Computed values

Within HISS, Cu5Ag in Cmmm, #65 is found to have a cell volume (Z = 2) of 155.6 Å³.

ordered TiGa0.5Al0.5 in Fm-3m, #225 was studied in MACE-MPA-0 (machine-learned potential), where its cell volume equals 262.0 Å³ and its number of atoms in the cell equals 16.

CuAu-ordered InCuS2 in P-4m2, #115 was studied in PET-OMat-S (machine-learned potential), where its cell volume (4 atoms) equals 86.92 Å³.

ordered WSe0.75Te1.25 in Pm, #6 was studied in rev-vdW-DF2, where its volume of the unit cell equals 283.1 Å³ and its number of atoms in the cell equals 12.

Within rVV10, BiS2 in P-1, #2 is found to have a cell volume V of 165.4 Å³ and a number of formula units Z of 2.

Within PET-OMat-S (machine-learned potential), BaSn in Cmcm is found to have a unit-cell volume (Z = 4) of 326.4 Å³.

Within PET-OMAD-S (machine-learned potential), CuAu-I ordered InGaAs2 in P-4m2 is found to have a cell volume (4 atoms) of 101.7 Å³ and a volume per atom of 25.42 Å³.

Al2Pb in Immm, #71 was studied in PBE, where its unit cell volume (6 atoms) equals 137.6 Å³.

Mg4HfZrO8 in C2/m was studied in r2SCAN+rVV10, where its unit cell volume equals 327.0 Å³ and its number of formula units Z equals 2.

ordered Ga0.5In0.5P0.5As0.5 in Pmm2, #25 was studied in HSE06, where its unit cell volume equals 96.63 Å³, its number of atoms in the cell equals 4 and its volume per atom equals 24.16 Å³.

Within r2SCAN, Tl2Mo2Sc3B8 in P-6m2, #187 is found to have a conventional cell volume (Z = 1) of 180.2 Å³ and a volume per atom of 12.01 Å³.

AlGa2As3 in I-4m2, #119 was studied in PBEsol, where its unit cell volume (Z = 2) equals 273.5 Å³.

Within PBEsol, L12 Pt3Ti in Pm-3m, #221 is found to have a unit cell volume of 59.24 Å³ and a number of formula units Z of 1.

In2AgS3Br in Imm2, #44 was studied in r2SCAN, where its volume of the unit cell (28 atoms) equals 675.1 Å³.

chalcopyrite GaCuS2 in I-42d, #122 was studied in r2SCAN, where its cell volume equals 297.4 Å³ and its number of atoms in the cell equals 16.

Within r2SCAN, In2GaAlO6 in R-3 is found to have a unit cell volume (hexagonal axes, 30 atoms) of 314.7 Å³.

Au2Cs3I in Immm, #71 was studied in r2SCAN, where its unit cell volume equals 624.5 Å³ and its number of formula units Z equals 2.

Ru2Sc4CsTe in Cmcm, #63 was studied in PBE, where its conventional cell volume equals 946.6 Å³, its number of atoms in the cell equals 32 and its volume per atom equals 29.58 Å³.

Within optB88-vdW, Ag in Fm-3m is found to have a unit cell volume (4 atoms) of 71.97 Å³.

Within r2SCAN, CsZnAs in Imma is found to have a cell volume V (Z = 4) of 415.8 Å³.

Nb2Fe4Sc2Si7 in I4/mmm, #139 was studied in PBE, where its conventional cell volume (60 atoms) equals 822.0 Å³.

Within PBEsol, TaGaO4 in I4_1/a, #88 is found to have a unit-cell volume of 238.3 Å³, a number of formula units Z of 4 and a volume per atom of 9.930 Å³.

Within SevenNet-0 (machine-learned potential), ordered Ca0.5Sr0.5TiO3 in P4/mmm, #123 is found to have a volume of the unit cell of 120.2 Å³, a number of atoms in the cell of 10 and a volume per atom of 12.02 Å³.

GeO2 in I4_1/amd, #141 was studied in vdW-DF3-opt1, where its conventional cell volume (12 atoms) equals 127.0 Å³.